{"compound": "Sn2GeTe3", "space_group": "P-3m1", "method": "HSE", "calculated least direct gap [eV]": 0.28, "calculated band gap with spin-orbit coupling [eV]": 0.00}
{"compound": "Ga4Al2PSb5", "space_group": "R3", "method": "revPBE0", "calculated band gap [eV]": 1.39}
{"compound": "NiLi6", "space_group": "R-3m", "method": "PBEsol+DMFT", "largest lasting moment of a d shell in the paramagnet [μB]": 0.091, "largest instantaneous moment of a d shell [μB]": 0.875, "mass enhancement of the quasiparticles": 1.148}
{"compound": "ordered ZrBr1.5Cl0.5", "space_group": "Pmn2_1", "method": "r2SCAN+rVV10", "energy above hull [meV/atom]": 23, "cohesive energy [eV/atom]": 4.58, "density [g/cm³]": 5.04}
{"compound": "La3CuZn2", "space_group": "P4/mmm", "method": "r²SCAN", "resistivity times mean free path along worst axis [×10⁻¹⁶ Ω m²]": 14.3}
{"compound": "Cs3Zr7BCl20", "space_group": "R-3c", "method": "r2SCAN+rVV10", "band centre from the valence band top (filled shells, Cl 3p) [eV]": -4.34}
{"compound": "stannite Cu2CdSiTe4", "method": "r²SCAN", "change of the gap with temperature near 300 K at a fixed lattice, with r2SCAN's phonons [meV/K]": -0.126}
{"compound": "BaAs", "space_group": "P63/mmc", "method": "optPBE-vdW", "volume [Å³/atom]": 36.3}
{"compound": "a-SiO2–Ta2O5–Al2O3 (66.7 mol% SiO2, 18.7 mol% Ta2O5, 14.7 mol% Al2O3)", "method": "a learned potential", "density [g/cm³]": 3.646, "number density [atoms/nm³]": 64.487, "mean coordination of the cations": 4.322}
{"compound": "Sr16Mn8O29", "space_group": "P1", "method": "HSE", "sizes of the largest moments within atomic spheres (Mn) [μB]": 3.20}
{"compound": "La3Ni", "space_group": "Pnma", "method": "HSE06+D3", "net magnetic moment [μB/atom]": 0.00}
{"compound": "CaNi2Ge", "space_group": "P6_3/mmc", "method": "r²SCAN", "plasma frequency [eV]": 5.33, "rms Fermi velocity [×10⁵ m/s]": 5.91, "resistivity times mean free path [×10⁻¹⁶ Ω m²]": 10.7, "lowest plasma frequency [eV]": 2.67, "highest plasma frequency [eV]": 6.25, "resistivity times mean free path along best axis [×10⁻¹⁶ Ω m²]": 7.95}
{"compound": "Ba6SrIn2", "space_group": "C2/m", "method": "r²SCAN", "shear modulus [GPa]": 7.1, "Young's modulus [GPa]": 17.9, "Poisson ratio": 0.25, "density [g/cm³]": 4.15, "hydrostatic bulk modulus [GPa]": 12.0, "universal anisotropy index": 1.3}
{"compound": "MnGaGe", "space_group": "P4/nmm", "system": "(111) surface, ending in GaGe over 2 Mn", "method": "r²SCAN", "outer atoms move out from slab middle (Ga) [Å]": -0.19, "outer atoms move out from slab middle (Ge) [Å]": -0.09}
{"compound": "CuS2O6F2", "space_group": "P-1", "method": "r2SCAN+rVV10", "vibrational free energy (50 K) [meV/atom]": 91, "vibrational free energy (100 K) [meV/atom]": 89, "vibrational free energy (200 K) [meV/atom]": 79, "vibrational free energy (298 K) [meV/atom]": 62, "vibrational free energy (600 K) [meV/atom]": -21, "vibrational free energy (1000 K) [meV/atom]": -182}
{"compound": "α-VO(SO4)", "method": "HSE", "calculated band gap [eV]": 3.73}
{"compound": "Na2MgSi5O12", "space_group": "P2/c", "method": "r²SCAN", "electron mass (along b) [m_e]": 0.46, "electron mass (across that direction) [m_e]": 0.45}
{"compound": "ordered CaAs0.5P0.5", "space_group": "P-6m2", "method": "r2SCAN+rVV10", "electron density of states mass [m_e]": 0.54, "effective density of conduction states at 300 K [per cm³]": 1e+19, "distance to the next conduction band [eV]": 1.12, "hole mass [m_e]": 0.55, "hole density of states mass [m_e]": 0.86, "effective density of valence states at 300 K [per cm³]": 2e+19}
{"compound": "beta1-K2UF6", "system": "T/K = 300", "method": "r2SCAN+U", "lattice thermal conductivity (a) [W/(m K)]": 1.4, "lattice thermal conductivity (b) [W/(m K)]": 1.4, "lattice thermal conductivity (c) [W/(m K)]": 3.5}
{"compound": "Ba4PtTi2O10", "space_group": "Cmce", "system": "Ba vacancy, site 8f at 0 0.23 0.1", "method": "r2SCAN with HSE06 band edges", "remark": "further charges may be stable", "emission width at 300 K (electron capture at charge -1) [eV]": 0.59}
{"compound": "W2NI8", "space_group": "P-1", "method": "r2SCAN+U+rVV10", "states at the Fermi level per eV per atom of its element (W 5d)": 0.21, "states at the Fermi level per eV per atom of its element (N 2p)": 0.025, "states at the Fermi level per eV per atom of its element (I 5p)": 0.26}
{"compound": "Ti2GeN", "space_group": "P63/mmc", "method": "r²SCAN", "electron phonon coupling lambda": 0.46, "three lowest branches share of lambda [%]": 20, "superconducting temperature [K]": 1.3, "superconducting temperature anisotropic [K]": 1.8, "superconducting temperature by McMillan's formula [K]": 1.5, "superconducting temperature by Allen and Dynes formula [K]": 1.6}
{"compound": "D03 Fe3Ni", "method": "r²SCAN", "reflectance (450 nm) [%]": 55, "reflectance (550 nm) [%]": 63, "reflectance (633 nm) [%]": 61, "reflectance (650 nm) [%]": 62}
{"compound": "Mo2Se3S", "space_group": "P3m1", "method": "HSE06+SOC", "undoped Seebeck coefficient with scattering by density of states (600 K) [μV/K]": 137, "undoped Seebeck coefficient with scattering by density of states (900 K) [μV/K]": 143}
{"compound": "Ni2CoGa", "space_group": "I4/mmm", "method": "r²SCAN", "bulk modulus [GPa]": 195}
{"compound": "Ta2CTe2", "space_group": "P-3m1", "method": "r2SCAN+rVV10", "calculated band gap with spin-orbit coupling [eV]": 0.00}
{"compound": "LaGdCl3", "space_group": "C2/m", "method": "r2SCAN+rVV10 shifted to the HSE06 gap", "calculated onset above band gap [eV]": 0.11, "onset of direct absorption at 10 per μm [eV]": 1.22, "direct absorption at 589 nm [per μm]": 29, "efficiency of an ideal solar cell 0.5 μm thick by direct absorption [%]": 25.2}
{"compound": "GeNb2O6", "space_group": "R3", "method": "r²SCAN", "electron density of states mass [m_e]": 14, "effective density of conduction states at 300 K [per cm³]": 1.3e+21, "distance to the next conduction band [eV]": 0.40, "hole mass [m_e]": 8.7, "hole density of states mass [m_e]": 8.8, "effective density of valence states at 300 K [per cm³]": 6.5e+20}
{"compound": "ordered Mg0.5Zn0.5Se", "space_group": "Pnma", "method": "r2SCAN+rVV10 and r2SCAN", "electron Frohlich coupling": 0.756, "electron polaron binding [meV]": 26, "electron polaron mass [m_e]": 0.25, "hole Frohlich coupling": 1.66, "hole polaron binding [meV]": 57, "hole polaron mass [m_e]": 1.2}
{"compound": "cubic TiN (100) on a cubic Si (100) substrate", "method": "r2SCAN+rVV10", "shortest distance across [Å]": 1.84, "interface dipole [eV]": -1.95}
{"compound": "ordered GeSe0.75S0.25", "space_group": "P-1", "method": "r2SCAN+rVV10", "layer thickness between outermost nuclei [Å]": 2.59, "layer spacing in the crystal [Å]": 5.43, "shortest contact between layers [Å]": 3.36}
{"compound": "C16H20CoN14S2", "space_group": "P-1", "method": "r2SCAN+rVV10", "mean Bader charge (Co) [e]": 1.40, "mean Bader charge (C) [e]": 0.69, "mean Bader charge (N) [e]": -1.05, "mean Bader charge (H) [e]": 0.10, "mean Bader charge (S) [e]": 0.15}